Calculated properties

K2WBr3Cl3 (space group Fmm2); r²SCAN; cell volume 1032 Å³; number of formula units Z 4
cubic intermetallic MgTiPtIr (space group F4̄3m); r²SCAN; cell volume 241.7 Å³; number of formula units Z 4
hexagonal intermetallic Co₃Fe (space group P6̄m2); EAM (force field); cell volume (Z = 1) 44.73 Å³
trigonal hafnium indium nitride (Hf₁₀In₆N) (space group P3̄1m); r²SCAN; cell volume (17 atoms) 348.2 Å³
monoclinic molybdenum nickel antimonide (Mo₂NiSb) (space group C2/m); r²SCAN; cell volume 506.6 Å³; number of formula units Z 8
monoclinic IrSiS (space group P2₁/c); r²SCAN; cell volume 191.3 Å³; number of formula units Z 4; volume per atom 15.94 Å³
monoclinic potassium sodium gadolinium bromide (KNa₂GdBr₆) (space group P2₁); r²SCAN; cell volume (20 atoms) 634.6 Å³
Mg2Y2Au2AgZn (space group P-4m2); r²SCAN; cell volume (8 atoms) 162.9 Å³; volume per atom 20.36 Å³
tetragonal yttrium iridium copper germanide (Y₂Ir₄CuGe₃) (space group P4̄m2); r²SCAN; cell volume (Z = 1) 174.4 Å³
YFeSc2O6 (space group Pc); r²SCAN+U; cell volume (80 atoms) 905.6 Å³
CsLaO2 (space group P63/mmc); r²SCAN; cell volume (8 atoms) 169.1 Å³
Cd2ZnSeTe2 (space group I-4m2); LDA; cell volume 352.9 Å³; number of formula units Z 2